Calculated properties

- cubic TiMn4Al (F-43m, No. 216): DFT-r2SCAN elastic stiffness C11 193 GPa, elastic stiffness C12 48.7 GPa, elastic stiffness C44 90.2 GPa
- TaO(AsO4) (Pnma): DFT-r2SCAN elastic stiffness C11 225 GPa, elastic stiffness C12 77.4 GPa, elastic stiffness C13 85.7 GPa, elastic stiffness C22 216 GPa, elastic stiffness C23 87.0 GPa, elastic stiffness C33 167 GPa
- monoclinic Zn2InRuO6 (C2/c, No. 15): DFT-r2SCAN elastic stiffness C46 4.1 GPa
- monoclinic CdAl2Cl8 (Pc, No. 7): r2SCAN+rVV10 elastic stiffness C44 7.5 GPa, elastic stiffness C55 7.6 GPa, elastic stiffness C66 6.3 GPa, elastic stiffness C15 1.2 GPa, elastic stiffness C25 -1.1 GPa, elastic stiffness C35 -0.3 GPa